Simulation summary

Crystal, Space group, System, lab value, Functional, Remark, Result
MnTiO3, R3c, -, -, r2SCAN+U and HSE06, -, frequency ω of the strongest infrared-active mode 337 1/cm; highest infrared intensity among the vibrational modes 2249 km/mol; total IR intensity 7162 km/mol; highest infrared-active longitudinal optical mode frequency 788 1/cm
CuLa₂O₁₂Se₄, P2₁/c, -, -, r2SCAN+U, -, occupation n_4p per Se atom 2.1; VBM-referenced center of mass of the occupied Se 4p partial DOS -4.68 eV; occupation n_2p per O atom 4.8; VBM-referenced center of mass of the occupied O 2p partial DOS -2.56 eV
RhCu6Au, P4/mmm, -, -, DFT (r2SCAN), -, K0 174 GPa
AlCuSe₄Si, I-4, hole transport, -, r2SCAN + spin-orbit coupling, -, thermopower at 300 K for a doping level of 1e+18 cm⁻³ 759 uV/K; thermopower at 300 K for a doping level of 1e+19 cm⁻³ 561 uV/K; thermopower at 300 K for a doping level of 1e+20 cm⁻³ 363 uV/K; thermopower at 300 K for a doping level of 1e+21 cm⁻³ 171 uV/K
monoclinic Ga₂O₃, -, +1.5% (010) biaxial strain, unstrained Ga2O3 (C2/m): band gap = 4.7 eV (approximate value), DFT (PBEsol), -, theoretical bandgap energy 2.04 eV
IrPtSn₄, P4/mmm, -0.8% (001) biaxial strain, -, PET-OMat-S (machine-learned potential), -, lowest zone-center optical phonon frequency (negative if imaginary) 73.84 1/cm
Al₄Ga₂O₉, P-3c1, hole transport, -, HSE06 + spin-orbit coupling, -, thermopower at 300 K for a doping level of 1e+18 cm⁻³ 730 uV/K; thermopower at 300 K for a doping level of 1e+19 cm⁻³ 532 uV/K; thermopower at 300 K for a doping level of 1e+20 cm⁻³ 336 uV/K; thermopower at 300 K for a doping level of 1e+21 cm⁻³ 153 uV/K
AsO₇P₂, P1, -, -, DFT (r2SCAN), signs depend on the cell's orientation, second-order nonlinear coefficient d22 0.75 pm/V; second-order nonlinear coefficient d14 0.68 pm/V; second-order nonlinear coefficient d33 0.55 pm/V; second-order nonlinear coefficient d32 -0.44 pm/V